Computed values

orthorhombic YRh₂P (space group Cmcm, No. 63) was studied in DFT (r2SCAN), where its distance between the nearest rhodium and phosphorus atoms equals 2.24 angstrom and its distance between the nearest yttrium and rhodium atoms equals 2.93 angstrom.
Within r2SCAN+U, hexagonal BaFeO₃ is found to have a distance between the nearest iron and oxygen atoms of 1.91 angstrom and a distance between the nearest barium and oxygen atoms of 2.84 angstrom.
hexagonal ScAu₅ (space group P6̄2m, No. 189) was studied in DFT (r2SCAN), where its d_NN(Au–Au) equals 2.86 angstrom and its distance between the nearest scandium and gold atoms equals 2.91 angstrom.
Within DFT (r2SCAN), monoclinic Tl₃CeF₇ (space group Cm, No. 8) is found to have a distance between the nearest cerium and fluorine atoms of 2.18 angstrom and a distance between the nearest thallium and fluorine atoms of 2.54 angstrom.
GdTbZn2As2O2 (space group P4mm) was studied in DFT (r2SCAN), where its distance between the nearest terbium and oxygen atoms equals 2.26 angstrom, its distance between the nearest gadolinium and oxygen atoms equals 2.28 angstrom and its distance between the nearest zinc and arsenic atoms equals 2.54 angstrom.
Within r2SCAN+rVV10, monoclinic PbLaAgTe₃ (space group P2₁/m, No. 11) is found to have a d_NN(Ag–Ag) of 2.87 angstrom, a distance between the nearest silver and tellurium atoms of 2.88 angstrom, a distance between the nearest lead and tellurium atoms of 3.13 angstrom and a distance between the nearest lanthanum and tellurium atoms of 3.27 angstrom.
monoclinic FeICl₅ (space group C2/c, No. 15) was studied in r2SCAN+U+rVV10, where its distance between the nearest iron and chlorine atoms equals 2.16 angstrom and its distance between the nearest iodine and chlorine atoms equals 2.57 angstrom.
Within r2SCAN+rVV10, orthorhombic Cd₂ZnSe₂S (space group Cmc2₁, No. 36) is found to have a distance between the nearest zinc and sulfur atoms of 2.33 angstrom, a distance between the nearest zinc and selenium atoms of 2.45 angstrom and a distance between the nearest cadmium and sulfur atoms of 2.54 angstrom.
orthorhombic MoB was studied in DFT (r2SCAN), where its d_NN(B–B) equals 1.85 angstrom and its distance between the nearest molybdenum and boron atoms equals 2.32 angstrom.
rhombohedral FeGaV₃Se₈ (space group R3m, No. 160) was studied in DFT (r2SCAN), where its distance between the nearest iron and selenium atoms equals 2.40 angstrom, its distance between the nearest gallium and selenium atoms equals 2.41 angstrom and its distance between the nearest vanadium and selenium atoms equals 2.44 angstrom.
rhombohedral TaNi₄Ga₃ (space group R3̄m, No. 166) was studied in DFT (r2SCAN), where its distance between the nearest nickel and gallium atoms equals 2.44 angstrom and its distance between the nearest tantalum and nickel atoms equals 2.57 angstrom.
Within DFT (r2SCAN), monoclinic Mo₂Cr₃B₂ (space group C2/m, No. 12) is found to have a d_NN(B–B) of 1.83 angstrom, a distance between the nearest chromium and boron atoms of 2.16 angstrom and a distance between the nearest molybdenum and boron atoms of 2.30 angstrom.
monoclinic Sr₂Mg₂Pt (space group C2/c, No. 15) was studied in DFT (r2SCAN), where its distance between the nearest magnesium and platinum atoms equals 2.69 angstrom and its distance between the nearest strontium and platinum atoms equals 3.18 angstrom.
Within DFT (r2SCAN), tetragonal InGeSbO₆ (space group P4₂nm, No. 102) is found to have a distance between the nearest germanium and oxygen atoms of 1.91 angstrom, a distance between the nearest antimony and oxygen atoms of 1.99 angstrom and a distance between the nearest indium and oxygen atoms of 2.11 angstrom.
Within DFT (r2SCAN), monoclinic BaZn(SeO₃)₂ (space group P2₁/c, No. 14) is found to have a distance between the nearest selenium and oxygen atoms of 1.67 angstrom, a distance between the nearest zinc and oxygen atoms of 1.93 angstrom and a distance between the nearest barium and oxygen atoms of 2.78 angstrom.
rhombohedral MgRh₂RuO₆ (space group R3, No. 146) was studied in DFT (r2SCAN), where its distance between the nearest magnesium and oxygen atoms equals 1.99 angstrom, its distance between the nearest ruthenium and oxygen atoms equals 1.99 angstrom and its distance between the nearest rhodium and oxygen atoms equals 2.03 angstrom.